## rock-salt vanadium(IV) carbide (VC) (space group Fm-3m)
PBEsol+DMFT results
γ: 3.102 mJ/(mol K²)
measured: Sommerfeld coefficient 3.14 mJ/(mol K²) (nearly stoichiometric, composition closest to 1:1)

## rhombohedral Rb<sub>4</sub>MgF<sub>6</sub> (space group R-3c)
r2SCAN results
lattice vibrational entropy at 50 K: 48 J/(mol K)
lattice vibrational entropy at 100 K: 132 J/(mol K)
lattice vibrational entropy at 200 K: 270 J/(mol K)
lattice vibrational entropy at 298 K: 365 J/(mol K)
lattice vibrational entropy at 600 K: 549 J/(mol K)
lattice vibrational entropy at 1000 K: 686 J/(mol K)

## hexagonal MgMoN<sub>2</sub> (space group P6<sub>3</sub>/mmc)
PBEsol results
lowest zone-center optical phonon frequency (negative if imaginary): 122.5 cm-1
average linear CTE at 300 K: 5.478 ×10⁻⁶ K⁻¹
linear thermal expansivity normal to the c-axis at 300 K: 5.172 ×10⁻⁶ K⁻¹
c-axis coefficient of thermal expansion (CTE) at 300 K: 6.089 ×10⁻⁶ K⁻¹
mode-averaged Grüneisen parameter at T = 300 K: 1.472
constant-pressure heat capacity at 300 K: 68.00 J/(mol K)

## tetragonal SrSc<sub>4</sub>In<sub>5</sub> (space group P4/mmm)
r2SCAN results
E<sub>hull</sub>: 54 meV/atom
cohesive energy E<sub>c</sub>: 3.49 eV atom⁻¹
D(E<sub>F</sub>): 0.63 per eV per atom
bare electronic specific heat coefficient γ: 14.9 mJ/(mol K²)
D<sub>calc</sub>: 5.76 g/cm³

## BaCuMnS3 (space group Cmcm)
r2SCAN results
E<sub>hull</sub>: 48 meV/atom
cohesive energy E<sub>c</sub>: 4.26 eV atom⁻¹
D(E<sub>F</sub>): 0.46 per eV per atom
bare electronic specific heat coefficient γ: 6.48 mJ/(mol K²)
D<sub>calc</sub>: 4.73 g/cm³

## orthorhombic TiCo<sub>3</sub>Pt<sub>5</sub> (space group Imm2)
PBEsol+DMFT results
γ: 88.434 mJ/(mol K²)

## rhombohedral V<sub>3</sub>Mn (space group R-3m)
r2SCAN results
E<sub>hull</sub>: 38 meV/atom
cohesive energy E<sub>c</sub>: 4.38 eV atom⁻¹
D(E<sub>F</sub>): 0.77 per eV per atom
bare electronic specific heat coefficient γ: 7.28 mJ/(mol K²)
D<sub>calc</sub>: 6.66 g/cm³

## tetragonal Pd<sub>5</sub>Au (space group P4/mmm)
PBEsol+DMFT results
γ: 28.302 mJ/(mol K²)